Computed values

Q: What does r²SCAN+U give for V2(PO4)3 (P-1)?
A: The pressure coefficient of the band gap dE_g/dP is 17.4 meV/GPa, the calculated bandgap volume deformation potential α_V is -1.06 eV, the calculated dE_g^dir/d ln V is -0.50 eV, the volume dependence of the magnetic moment, ∂ln m/∂ln V is 0.48 and the inverse volume compressibility is 61.0 GPa.

Q: What does HSE give for BaZnBr4 (Pnna)?
A: The calculated E_g (direct) is 5.09 eV.

Task: estimate the r²SCAN result for Ca2NiPt3Ge4 (P-4m2).
Answer: CIE L* 81, CIELAB a* (+ red, − green) 3, CIE 1976 b* coordinate 10 and chroma C* 10

Task: estimate the HSE result for a calcium vacancy (VCa) in Ca2SnO4 (Pbam) (remark: further charges may be stable).
Answer: transition level ε(2+/+) measured from the VBM 0.84 eV, transition level ε(2+/+) measured down from the CBM 3.69 eV, transition level ε(+/2-) measured from the VBM 1.20 eV and transition level ε(+/2-) measured down from the CBM 3.33 eV